First-principles data

formula, symmetry, system, theory, remark, result
Sr2Au2AsPO8, Amm2, -, MACE-MPA-0 (machine-learned potential), -, lowest ω_opt(Γ) (< 0 if imaginary) 40.68 cm^-1
MgAlGaSnAs4, No. 82, external pressure of 3 GPa, HISS, -, lowest ω_opt(Γ) (< 0 if imaginary) 77.41 cm^-1
VGeO4, I-4, "-3% uniaxial strain along [001], other dimensions held", PET-OMat-S (machine-learned potential), -, lowest ω_opt(Γ) (< 0 if imaginary) 126.2 cm^-1
LiTaSe3, No. 161, -, PBEsol, "doubtful: the cells may differ in a second way, such as a distortion that only some of them made, so their differences needn't come from the stated change", lowest ω_opt(Γ) (< 0 if imaginary) 45.11 cm^-1; one-third of the trace of the high-frequency dielectric tensor 21.19
PdAuIn2, No. 225, -, LDA, -, lowest ω_opt(Γ) (< 0 if imaginary) 78.57 cm^-1
SrZn2P2, No. 139, -, MACE-MPA-0 (machine-learned potential), -, lowest ω_opt(Γ) (< 0 if imaginary) 62.98 cm^-1
LiAlTe2O8, No. 12, -, SevenNet-0+D3(BJ) (machine-learned potential), -, lowest ω_opt(Γ) (< 0 if imaginary) 95.36 cm^-1
CaYCuSi, No. 216, -, PBEsol, -, lowest ω_opt(Γ) (< 0 if imaginary) 91.17 cm^-1; EPC constant λ 0.328; electronic mean free path at T = 300 K 8.787 nm
NbPdCu4, No. 216, -, PET-OMat-S (machine-learned potential), -, lowest ω_opt(Γ) (< 0 if imaginary) 89.98 cm^-1
CaMg2H6, P4/mmm, "+2.4% biaxial strain in the (110) plane, other dimensions held", PBEsol, -, lowest ω_opt(Γ) (< 0 if imaginary) 121.7 cm^-1; one-third of the trace of the high-frequency dielectric tensor 4.020; isotropically averaged refractive index n(λ → ∞) 2.005
Nb5In, No. 123, "+3.6% (001) biaxial strain, out-of-plane dimension fixed", HSE06, -, lowest ω_opt(Γ) (< 0 if imaginary) 84.84 cm^-1
Ti2VSi2Ge, No. 65, -, PBEsol, -, lowest ω_opt(Γ) (< 0 if imaginary) 58.91 cm^-1; EPC constant λ 0.867; electronic mean free path at T = 300 K 2.903 nm
MgIn2SnAs4, I-42m, -, r²SCAN, -, lowest ω_opt(Γ) (< 0 if imaginary) 60.79 cm^-1
LaYCu2O4, No. 164, -, SevenNet-l3i5+D3(BJ) (machine-learned potential), -, lowest ω_opt(Γ) (< 0 if imaginary) 30.49 cm^-1
ScPtPd2, P4/mmm, at 5 GPa, PET-OMat-S (machine-learned potential), -, lowest ω_opt(Γ) (< 0 if imaginary) 127.9 cm^-1
B7P2N3Sb2, No. 160, -, PBEsol, -, lowest ω_opt(Γ) (< 0 if imaginary) 42.97 cm^-1
Sn3Pb3Si2, No. 156, ε_biax = +1% in the (0001) plane, LDA, -, lowest ω_opt(Γ) (< 0 if imaginary) 22.78 cm^-1
ordered Si0.5Ge0.5O2, No. 1, external pressure of 6 GPa, rigid-ion Morse (force field), -, lowest ω_opt(Γ) (< 0 if imaginary) 101.5 cm^-1
Al6P2As3Sb, P3m1, -, PET-MAD-S 1.6 (machine-learned potential), -, lowest ω_opt(Γ) (< 0 if imaginary) 43.02 cm^-1; average κL at 300 K 32.56 W/m·K; phonon thermal conductivity perpendicular to the c-axis at 300 K 40.63 W/m·K; κph ∥ c at 300 K 16.40 W/m·K; orientation-averaged phonon thermal conductivity at 300 K for isotopically pure material 32.74 W/m·K
InS, No. 58, ε_biax = -1.5% in the (010) plane, PBEsol, doubtful: it relaxed to a cell whose proportions differ from the given one's by over 8%, lowest ω_opt(Γ) (< 0 if imaginary) 41.03 cm^-1; one-third of the trace of the high-frequency dielectric tensor 10.99; isotropically averaged refractive index n(λ → ∞) 3.315
Ce4Mn4SiGe3, No. 107, external pressure of 15 GPa, MACE-MPA-0 (machine-learned potential), -, lowest ω_opt(Γ) (< 0 if imaginary) 64.42 cm^-1
ordered Sc0.5Ga0.5N, No. 164, -, PBEsol, -, lowest ω_opt(Γ) (< 0 if imaginary) 83.57 cm^-1
IrNiPb4, No. 123, -, HSE06, -, lowest ω_opt(Γ) (< 0 if imaginary) 36.36 cm^-1
Mg7Se2Te5, R3m, -, PBEsol, -, lowest ω_opt(Γ) (< 0 if imaginary) 20.12 cm^-1